Simulation summary

At the HLE16 level, monoclinic CsCl2 (C2/m) shows a mean high-frequency relative permittivity of 2.737 and a static refractive index n(0) averaged over directions of 1.655. At the AK13 level, monoclinic Sc2YN3 (P21/m) (remark: doubtful) shows a mean high-frequency relative permittivity of 9.323 and a static refractive index n(0) averaged over directions of 3.053. At the GGA-PBEsol level, monoclinic BaSrTa4O12 (P2/m) shows a mean high-frequency relative permittivity of 4.883 and a static refractive index n(0) averaged over directions of 2.210. At the GGA-PBEsol level, hexagonal RbIn2TlSe4 (P-6m2) (remark: doubtful) shows a mean high-frequency relative permittivity of 9.480 and a static refractive index n(0) averaged over directions of 3.079. According to GGA-PBEsol, Ba3SrC8 (C2) has a mean high-frequency relative permittivity of 3.748 and a static refractive index n(0) averaged over directions of 1.936. According to r2SCAN meta-GGA, orthorhombic Au2ZnSiS4 (Pmn21) has a mean high-frequency relative permittivity of 6.789 and a static refractive index n(0) averaged over directions of 2.606. At the r2SCAN meta-GGA level, monoclinic Sr2CaSnSe4 (P2/m) shows a mean high-frequency relative permittivity of 6.412 and a static refractive index n(0) averaged over directions of 2.532. At the AM05 level, tetragonal AgAlGeO4 (I-4) shows a mean high-frequency relative permittivity of 3.243, a static refractive index n(0) averaged over directions of 1.801 and a signed birefringence (nε − nω) of -0.002. According to HLE16, CsLiZnO2 (I-4m2) has a mean high-frequency relative permittivity of 3.023, a static refractive index n(0) averaged over directions of 1.739 and a signed birefringence (nε − nω) of -0.034. According to r2SCAN meta-GGA, CaS3 (Aea2) (remark: doubtful) has a mean high-frequency relative permittivity of 5.508 and a static refractive index n(0) averaged over directions of 2.347. At the r2SCAN meta-GGA level, monoclinic Tl2HfCl2Br4 (C2/m) shows a mean high-frequency relative permittivity of 3.946 and a static refractive index n(0) averaged over directions of 1.986. According to r2SCAN+D3(BJ)-ATM, monoclinic Ba2MgO2Cl2 (C2/m) has a mean high-frequency relative permittivity of 3.265 and a static refractive index n(0) averaged over directions of 1.807. At the GGA-PBEsol level, tetragonal Be2SnSiP4 (I-4) (remark: doubtful) shows a mean high-frequency relative permittivity of 10.66 and a static refractive index n(0) averaged over directions of 3.265. According to r2SCAN meta-GGA, Bi2Sb4O8S (P-1) has a mean high-frequency relative permittivity of 5.851 and a static refractive index n(0) averaged over directions of 2.419.